Calculated properties

Mn2Al [I4/mmm] by r2SCAN meta-GGA -> unit cell volume (6 atoms) 67.73 Å³
ScInSe2 [R-3m] by HSE06+D3 -> cell volume V (hexagonal axes) 288.6 Å³, number of formula units Z 3
Ba2LaInN [Cmcm] by r2SCAN meta-GGA -> unit cell volume 673.8 Å³, number of formula units Z 4, volume per atom 33.69 Å³
C7H8BBrO3 [P-1] by r²SCAN+rVV10 -> conventional cell volume 413.6 Å³, number of formula units Z 2
ZrNi4S4 [I-42m] by MS1 -> unit-cell volume 300.2 Å³, number of formula units Z 2
Cd3Zn2S4Se [R3m] by DFT (PBE) -> unit-cell volume (hexagonal axes) 730.5 Å³, number of atoms in the cell 30
ScSbSeTe2 [R3m] by rev-vdW-DF2 -> unit-cell volume (hexagonal axes) 430.5 Å³, number of formula units Z 3, volume per atom 28.70 Å³
InGa2AlAs4 [Cm] by PET-OMAD-S (machine-learned potential) -> unit cell volume 385.2 Å³, number of formula units Z 2